r2SCAN+U predicts that MgCo2(PO4)2 (P21/c, No. 14) has a me* at 24° from [101] of 34 m_0.
r²SCAN predicts that Ce3PrNd2N6 (C2/m, No. 12) has a total magnetic moment without the 4f contributions of Pr and Nd of 0.00 μB per formula unit.
r²SCAN predicts that CoAl6 (Cmcm, No. 63) has a reflectivity at 450 nm of 64 %, a reflectivity at 550 nm of 69 %, a reflectivity at 633 nm of 71 % and a reflectivity at 650 nm of 71 %.
PBE0 gives wurtzite-derived Mg2PN3 a theoretical min. direct gap of 6.582 eV.
HSE06 predicts that Si 2p3/2 core-level photoemission in Nb5Si3 (I4/mcm, No. 140) has a binding energy relative to the Fermi level of 98.98 eV.
r2SCAN+rVV10 gives wurtzite HgS (P63mc) a S-site Vzz of -0.01 ×10²¹ V/m².
r²SCAN predicts that Ba3Sr13 (Amm2) has a C44 of 2.4 GPa, a C55 of 11.7 GPa and a C66 of 11.6 GPa.
r²SCAN predicts that FePtCu2 (I-4m2, No. 119) has a net magnetic moment μ of 0.92 Bohr magnetons per atom.
r²SCAN gives Pr5NiPb3 (P63/mcm, No. 193) an average Bader volume of Pr of 24.6 Å3, an average Bader volume of Ni of 24.5 Å3 and an average Bader volume of Pb of 43.0 Å3.
r²SCAN gives Zr2CdZn2 (I4/mmm) a ρ of 7.59 g/cm³, a decomposition energy (negative if stable) of 95 meV atom⁻¹, a cohesion energy of 3.28 eV atom⁻¹ and a DOS at EF of 0.64 per eV per atom.
r²SCAN gives BaH2SiP4O14 (P-1) a Ba-site Vzz of 15.5 ×10²¹ V/m², an EFG asymmetry parameter η at the Ba site of 0.56, a magnitude of the Ba quadrupole coupling constant of 88.4 MHz, a highest ν_NQR(Ba) of 46.5 MHz, a H-site Vzz of 2.35 ×10²¹ V/m² and an EFG asymmetry parameter η at the H site of 0.11.
DD-r2SCANH gives calcite-type AlBO3 (R-3c) a theoretical band gap of 10.12 eV.